Calculated properties

Crystal, Symmetry, Method, Remark, Total spin moment per formula unit [μB]
dwornikite (NiSO₄·H₂O), -, r2SCAN0, in its own antiferromagnetic order, 0.00
AgCo₄MnSe₈, F4̄3m, PBEsol, another spin order may be lower, 3.99
CaBeAlSiAs, P3m1, r2SCAN, -, 0.00
TiVO₄, Pmn2₁, PBEsol, -, 1.00
BaGaSnH, P3m1, HSE06, -, 0.00
hambergite (Be₂(BO₃)(OH)), -, r2SCAN, -, 0.00
MnO(SO₄), P4/n, r2SCAN+U, -, 0.00
Fe₂PBr, P4mm, PBE+rVV10L, another spin order may be lower, 4.46
zinc blende BP, -, HSE06, -, 0.00
BaHfV₂O₇, Imma, PBEsol, another spin order may be lower, 1.99
AgHg₂SbF₆, P3̄1m, r2SCAN+rVV10, -, 0.00
Na10CaSn12, I-43m, r2SCAN+rVV10, -, 0.00
HfVMnC, I4mm, r2SCAN, -, 0.51
W₂MnRu, Fm3̄m, revTPSS, another spin order may be lower, 1.74
Rh2HfGa, I4/mmm, r2SCAN, -, 0.00
LiMnCrF₆, P312, r2SCAN, -, 2.00
Y₄Mg₅Al₃, P6̄m2, r2SCAN, -, 0.00
W2IrCo5, Amm2, PBEsol, other calculations of this phase find no net moment, 1.46
SrCaMn₄P₄, Cmmm, LDA, another spin order may be lower, 4.17
CsCuO, I4/mmm, r2SCAN+rVV10, -, 0.00
MgSnP2, I-42d, r2SCAN+rVV10, -, 0.00
Ti₃Pb₃S₂O₂, C2, LAK, another spin order may be lower, 1.27
CrCu2In, Fm-3m, PBEsol, another spin order may be lower, 3.32
Ba2ZrVO6, I4/mmm, PBE+U, other calculations of this phase find no net moment, 1.0
Tl₂Sb₂O(PO₄)₂, P2₁/c, r2SCAN, -, 0.00
LaMnFePb₂, I4̄m2, optB86b-vdW, not the ground state, 6.21
TiNi₆Ge₆, P6/mmm, r2SCAN+rVV10, another spin order may be lower, 1.24
BaAcTe₂, P4/mmm, r2SCAN+rVV10, -, 0.00
Rb3AuSn4, Pmmn, r2SCAN, -, 0.00
Mn₂Cr₃GaS₈, R3̄m, LDA, "not the ground state; doubtful: the run may have ended in a false, metastable or unconverged electronic or spin state", 0.00
Cs₂SiSb₂, Ibam, r2SCAN+rVV10, -, 0.00
γ-Ti3O5, C2/c, r2SCAN+rVV10, -, 2.0